At the PET-MAD-S 1.6 (machine-learned potential) level, orthorhombic IrAsTe [Pca21] shows a lowest zone-centre optic mode frequency (negative when imaginary) of 96.39 cm^-1.
According to PBEsol, triclinic Sr2In2Si2PN5 [P1] has a lowest zone-centre optic mode frequency (negative when imaginary) of 83.50 cm^-1, an average high-frequency dielectric constant of 6.689 and a mean long-wavelength refractive index of 2.586.
According to PBEsol, orthorhombic Cs3RbOCl2 [Immm] has a lowest zone-centre optic mode frequency (negative when imaginary) of -28.67 cm^-1.
According to r2SCAN, cubic MoMn2Al [Fm-3m] (-1.5% biaxial strain in the (001) plane) (remark: doubtful) has a lowest zone-centre optic mode frequency (negative when imaginary) of 171.4 cm^-1.
According to LDA, rhombohedral ordered PbS0.25Se0.25Te0.5 [R-3m] has a lowest zone-centre optic mode frequency (negative when imaginary) of 27.47 cm^-1.
At the r2SCAN level, rhombohedral ordered Sn0.6Ge0.2Si0.2 [R3m] shows a lowest zone-centre optic mode frequency (negative when imaginary) of 31.29 cm^-1.
At the HSEsol level, Mg2La2Pd [I4/mmm] (+3% biaxial strain in the (001) plane, other dimensions held) shows a lowest zone-centre optic mode frequency (negative when imaginary) of 45.68 cm^-1.
According to LDA, LiCa4B3N6 [Im-3m] (on the lattice of LiSr4B3N6) has a lowest zone-centre optic mode frequency (negative when imaginary) of 61.78 cm^-1, an average high-frequency dielectric constant of 4.356, a mean long-wavelength refractive index of 2.087 and a birefringence (ne − no) of 0.000.
At the r2SCAN level, double perovskite Sr2AlTaO6 [Fm-3m] shows a lowest zone-centre optic mode frequency (negative when imaginary) of 47.21 cm^-1.
At the PBEsol level, HfTaW2C4 [Cmmm] shows a lowest zone-centre optic mode frequency (negative when imaginary) of -55.82 cm^-1.
At the PET-MAD-S 1.6 (machine-learned potential) level, InScO3 [R3c] shows a lowest zone-centre optic mode frequency (negative when imaginary) of 149.8 cm^-1, a mean κ_lat (T = 300 K) of 13.98 W/m·K, a 300 K lattice thermal conductivity (LTC) transverse to the c axis of 13.55 W/m·K, a κL along the c axis at 300 K of 14.85 W/m·K and an orientation-averaged phonon thermal conductivity at 300 K for isotopically pure material of 13.99 W/m·K.
At the PBEsol level, CrTi2SiC4 [P3m1] shows a lowest zone-centre optic mode frequency (negative when imaginary) of 94.73 cm^-1.
According to r2SCAN, Ba2Ag5YSe5S [Cm] has a lowest zone-centre optic mode frequency (negative when imaginary) of 30.81 cm^-1, an average high-frequency dielectric constant of 7.064 and a mean long-wavelength refractive index of 2.658.
At the GAM level, Ni2AuGa [Fm-3m] shows a lowest zone-centre optic mode frequency (negative when imaginary) of 160.7 cm^-1.
According to rVV10, trigonal TiMo2Se6 [P3m1] (-1.5% biaxial strain in the (0001) plane, other dimensions held) has a lowest zone-centre optic mode frequency (negative when imaginary) of 21.50 cm^-1.
According to r2SCAN, triclinic CuNb2S5O [P1] (+3% uniaxial strain along [010]) has a lowest zone-centre optic mode frequency (negative when imaginary) of 84.61 cm^-1.
According to PBEsol, Y6C2NO3 [C2/m] has a lowest zone-centre optic mode frequency (negative when imaginary) of 141.3 cm^-1.
According to r2SCAN, monoclinic ordered In0.5GaAl0.5NP [Pm] has a lowest zone-centre optic mode frequency (negative when imaginary) of 75.46 cm^-1.
At the PBEsol level, trigonal Sc2O [P-3m1] shows a lowest zone-centre optic mode frequency (negative when imaginary) of 190.8 cm^-1.
At the HSE06 level, tetragonal SrZn2P2 [I4/mmm] shows a lowest zone-centre optic mode frequency (negative when imaginary) of 66.96 cm^-1.
At the PBEsol level, orthorhombic Pd2B [Pnnm] (+2% uniaxial strain along [001], other dimensions held) shows a lowest zone-centre optic mode frequency (negative when imaginary) of 93.85 cm^-1.
At the PBEsol level, Li4AgCl5 [R3m] (+1% uniaxial strain along [1-100]) shows a lowest zone-centre optic mode frequency (negative when imaginary) of 20.82 cm^-1, an average high-frequency dielectric constant of 2.804 and a mean long-wavelength refractive index of 1.675.
According to r2SCAN, tetragonal ordered In0.8Ga0.2P0.8As0.2 [I-4m2] has a lowest zone-centre optic mode frequency (negative when imaginary) of 49.28 cm^-1.
According to PBEsol, tetragonal CaPdAlSi2 [I-4m2] has a lowest zone-centre optic mode frequency (negative when imaginary) of 97.38 cm^-1.
At the r2SCAN level, stannite copper cadmium germanium selenide (-1.2% biaxial strain in the (001) plane) shows a lowest zone-centre optic mode frequency (negative when imaginary) of 46.59 cm^-1.
At the HSE06 level, cubic Hf3Sn [Pm-3m] (on the lattice of Ti3Sn) shows a lowest zone-centre optic mode frequency (negative when imaginary) of 160.4 cm^-1.
According to r2SCAN, Zr3TiO8 [P-43m] (+1.6% biaxial strain in the (001) plane) has a lowest zone-centre optic mode frequency (negative when imaginary) of 119.8 cm^-1, an average high-frequency dielectric constant of 5.327, a mean long-wavelength refractive index of 2.308 and a birefringence (ne − no) of 0.004.
At the r2SCAN+D3(BJ) level, tetragonal BiSbOS2 [P4/nmm] (-1.5% biaxial strain in the (001) plane) shows a lowest zone-centre optic mode frequency (negative when imaginary) of -146.2 cm^-1.
According to HSE06, cubic PdAu7 [Fm-3m] has a lowest zone-centre optic mode frequency (negative when imaginary) of 58.65 cm^-1.
At the HSE03 level, cubic ZrPtNi4 [F-43m] (at 5 GPa) shows a lowest zone-centre optic mode frequency (negative when imaginary) of 132.2 cm^-1.
At the PBEsol level, tetragonal Be2PbSiP4 [I-4] shows a lowest zone-centre optic mode frequency (negative when imaginary) of 105.1 cm^-1, a mean κ_lat (T = 300 K) of 28.43 W/m·K, a 300 K lattice thermal conductivity (LTC) transverse to the c axis of 30.27 W/m·K, a κL along the c axis at 300 K of 24.75 W/m·K and an orientation-averaged phonon thermal conductivity at 300 K for isotopically pure material of 28.73 W/m·K.
At the PBEsol level, cubic Fr2LuAgBr6 [Fm-3m] (+1.5% uniaxial strain along [110]) shows a lowest zone-centre optic mode frequency (negative when imaginary) of 15.03 cm^-1, an average high-frequency dielectric constant of 3.910 and a mean long-wavelength refractive index of 1.977.